crystal & symmetry & method & result \\
\hline
rock-salt SiC & Fm-3m & LDA & volume of the unit cell 64.78 Å³; number of formula units Z 4 \\
Zn$_{2}$TeSe & R$\bar{3}$m, No. 166 & PET-OMat-S (machine-learned potential) & volume of the unit cell (hexagonal axes) 260.7 Å³; number of formula units Z 3 \\
HfWZr2C4 & Pmmm & HSE06 & volume of the unit cell 95.52 Å³; number of atoms in the cell 8 \\
MgZn$_{2}$HgSe$_{4}$ & Pmm2, No. 25 & r2SCAN & volume of the unit cell 201.3 Å³; number of formula units Z 1 \\
orthorhombic iron ditelluride & - & SevenNet-l3i5 (machine-learned potential) & volume of the unit cell 128.0 Å³; number of atoms in the cell 6; volume per atom 21.33 Å³ \\
Ba$_{2}$WPN$_{5}$ & R3m, No. 160 & r2SCAN & volume of the unit cell (hexagonal axes, Z = 3) 471.1 Å³ \\
TaMnAl & Cmcm, No. 63 & r2SCAN & volume of the unit cell (24 atoms) 357.6 Å³ \\
MgZnGeSi2O8 & Cm & PBEsol & volume of the unit cell (Z = 2) 277.7 Å³ \\
Li2BaAl2O2N2 & P4/m & r2SCAN & volume of the unit cell 209.5 Å³; number of atoms in the cell 18 \\
K2MgSiS4 & I-42m & r2SCAN & volume of the unit cell 375.7 Å³; number of atoms in the cell 16 \\
CdNi$_{2}$Al & P4/mmm, No. 123 & r2SCAN+rVV10 & volume of the unit cell (Z = 1) 52.23 Å³ \\
Fe2O3 & C2 & r2SCAN+U & volume of the unit cell 436.4 Å³; number of formula units Z 8 \\